First-principles data

| compound | space group | case | theory | remark | result |
|---|---|---|---|---|---|
| Zr3Ti3SiAs2 | P-62m, no. 189 | - | SevenNet-0 (machine-learned potential) | - | lowest optical-branch frequency at the BZ center (negative for an imaginary mode) 106.5 cm^-1 |
| perovskite YGaO3 | - | - | DFT-r2SCAN | - | VBM shift per unit temperature at 300 K excluding lattice expansion 0.44 meV/K; zero-point shift ΔE_VBM without lattice expansion 296 meV; VBM renormalization at 300 K without thermal expansion 364 meV |
| aluminium arsenide (AlAs) | - | Au interstitial migration, +1 charge state | CCSD(T) embedded in RPA+ | The region's orbitals weren't clearly set apart from the rest in both structures, so the two regions may not be alike | migration barrier in all three dimensions 0.32 eV |
| BaInAgSSe2 | Cmcm, no. 63 | - | DFT-PBEsol | - | ΔEf -0.9 eV/atom |
| Ti6MoRu5 | Immm, no. 71 | - | DFT-r2SCAN | - | shortest Ti–Ru distance 2.64 Å; shortest Ti–Mo distance 2.66 Å |
| Nb12InSn3 | Pmmm, no. 47 | - | DFT-r2SCAN | - | unscreened plasma frequency 3.20 eV; rms electron group velocity at EF 2.24 ×10⁵ m/s; ρλ 11.9 ×10⁻¹⁶ Ω m²; plasma frequency along the direction where it is lowest 3.16 eV; ωp,max 3.27 eV; resistivity–mean free path product along the best axis 11.7 ×10⁻¹⁶ Ω m² |
| Ag2ZnCl4 | I-4, no. 82 | - | DFT-HSE06 | - | computed bandgap 3.7 eV |
| SrCa2CrF8 | Pmmm, no. 47 | - | r2SCAN+U | - | Néel temperature TN 1.9 K; magnetic ordering temperature in the mean-field approximation 6.0 K; θCW -5.8 K; bandwidth of the spin-wave dispersion 0.77 meV; maximum magnon velocity 0.44 km s⁻¹ |